Calculated properties

Task: estimate the DFT-PBE result for TiPtSi (space group F-43m, no. 216).
Answer: cell volume V 205.0 Å³ and number of formula units Z 4

Q: What does DFT-HSE06 give for andalusite (Al2SiO5)?
A: The cell volume V is 341.8 Å³ and the number of formula units Z is 4.